First-principles data

Q: What does rVV10 give for SrZrO3 (Pnma)?
A: The conventional cell volume (20 atoms) is 284.8 Å³.

Task: estimate the DFT-HSE06 result for In5NP4 (R3m).
Answer: volume of the unit cell (hexagonal axes) 706.2 Å³, number of atoms in the cell 30 and volume per atom 23.54 Å³

Q: What does DFT (LDA) give for trigonal strontium magnesium arsenide (SrMg₂As₂) (P3̄m1, #164)?
A: The unit cell volume is 118.8 Å³ and the number of formula units Z is 1.

Q: What does DFT-HSE06 give for monoclinic indium tin oxide (InSnO₂) (C2/m, #12)?
A: The volume of the conventional unit cell (8 atoms) is 125.6 Å³ and the volume per atom is 15.70 Å³.

Q: What does DFT-r2SCAN give for tetragonal platinum titanium oxide (PtTi₄O₁₀) (I4₁/a, #88)?
A: The unit-cell volume (Z = 4) is 694.8 Å³ and the volume per atom is 11.58 Å³.

Q: What does PET-OMat-S+D3(BJ) (machine-learned potential) give for Bi3SbS3Te3 (Pm)?
A: The unit-cell volume (Z = 1) is 290.1 Å³.

Q: What does PET-OMAD-S (machine-learned potential) give for Ga3PBi2 (Imm2)?
A: The unit cell volume is 325.7 Å³ and the number of formula units Z is 2.

Q: What does DFT-PBEsol give for monoclinic lanthanum tin hafnium arsenide (LaSnHfAs₃) (P2₁/m, #11)?
A: The unit-cell volume (Z = 2) is 275.1 Å³.

Task: estimate the DFT-HSE06 result for tetragonal calcium copper iron nitride (Ca₂CuFeN₂) (P4₂/mcm, #132).
Answer: unit cell volume 187.8 Å³ and number of atoms in the cell 12

Q: What does DFT-PBE give for PrFe2B6 (Cmmm)?
A: The unit cell volume is 170.3 Å³ and the number of formula units Z is 2.

Q: What does DFT-PBEsol give for rhombohedral Li₄NiHg₂Sn intermetallic (R3m, #160)?
A: The cell volume (hexagonal axes) is 385.9 Å³ and the number of formula units Z is 3.

Task: estimate the DFT (LDA) result for tetragonal Ga₄NAs₂Sb (I4̄, #82).
Answer: cell volume 321.0 Å³ and number of formula units Z 2

Task: estimate the r²SCAN+U result for triclinic CoP₄O₁₂ (P1̄, #2).
Answer: volume of the conventional unit cell 458.0 Å³ and number of atoms in the cell 34

Task: estimate the DFT-PBE result for orthorhombic AlAsO₄ (Cmmm, #65).
Answer: unit-cell volume 111.8 Å³, number of formula units Z 2 and volume per atom 9.320 Å³

Q: What does DFT-r2SCAN give for V3NiB5 (Cmcm)?
A: The volume of the conventional unit cell (36 atoms) is 299.5 Å³.

Q: What does PET-OMAD-S (machine-learned potential) give for tetragonal TaGeSi (I4mm, #107)?
A: The cell volume is 90.88 Å³ and the number of formula units Z is 2.

Q: What does DFT-r2SCAN give for cubic barium aluminum oxide (Ba₃AlO) (Pm3̄m, #221)?
A: The unit-cell volume (Z = 1) is 163.5 Å³.

Q: What does DFT-PBEsol give for tetragonal strontium titanium niobium oxide (Sr₂TiNbO₆) (P4/mmm, #123)?
A: The cell volume (10 atoms) is 124.4 Å³ and the volume per atom is 12.44 Å³.

Task: estimate the DFT-PBE result for hexagonal cobalt telluride (CoTe) (P6₃/mmc, #194).
Answer: unit cell volume (4 atoms) 70.19 Å³ and volume per atom 17.55 Å³

Task: estimate the DFT-r2SCAN result for trigonal AlIn₃NAs₃ (P3m1, #156).
Answer: unit cell volume 188.6 Å³, number of atoms in the cell 8 and volume per atom 23.58 Å³

Task: estimate the PET-OMat-S (machine-learned potential) result for InAlBN3 (P3m1).
Answer: conventional cell volume 129.3 Å³ and number of formula units Z 2

Q: What does PET-MAD-S 1.6+D3(BJ) (machine-learned potential) give for monoclinic PS₃F (Pc, #7)?
A: The volume of the conventional unit cell is 229.0 Å³, the number of formula units Z is 2 and the volume per atom is 22.90 Å³.

Task: estimate the DFT-r2SCAN result for Ca5Si2N6 (C2/m).
Answer: conventional cell volume (26 atoms) 370.2 Å³

Q: What does MACE-MPA-0 (machine-learned potential) give for cubic WPt₃ intermetallic (Pm3̄m, #221)?
A: The unit cell volume (Z = 1) is 63.59 Å³.

Task: estimate the DFT-r2SCAN result for tetragonal Zr₄LiC₄O (I4/mmm, #139).
Answer: unit cell volume (20 atoms) 250.0 Å³ and volume per atom 12.50 Å³

Task: estimate the DFT-r2SCAN result for Zr3Pt4As4 (P-43m).
Answer: unit cell volume (11 atoms) 229.1 Å³

Q: What does DFT-r2SCAN give for orthorhombic yttrium germanide (Y₃Ge₄) (Cmcm, #63)?
A: The conventional cell volume (28 atoms) is 619.5 Å³.

Task: estimate the DFT-r2SCAN result for monoclinic platinum copper phosphide (Pt₆Cu₅P) (C2/m, #12).
Answer: volume of the conventional unit cell (Z = 2) 322.1 Å³

Q: What does r²SCAN+U give for BaNi2SiO6 (P-6m2)?
A: The cell volume (80 atoms) is 1010 Å³.

Q: What does MACE-MPA-0 (machine-learned potential) give for orthorhombic titanium nickel germanide (TiNiGe₂) (Pmn2₁, #31)?
A: The cell volume is 118.8 Å³, the number of atoms in the cell is 8 and the volume per atom is 14.85 Å³.

Task: estimate the HSE03 result for tetragonal Sc₃Rh₂Pt intermetallic (P4/mmm, #123).
Answer: unit cell volume 101.6 Å³ and number of atoms in the cell 6

Q: What does r²SCAN+rVV10 give for orthorhombic tungsten molybdenum telluride (WMo₃Te₈) (Imm2, #44)?
A: The volume of the unit cell (24 atoms) is 619.1 Å³.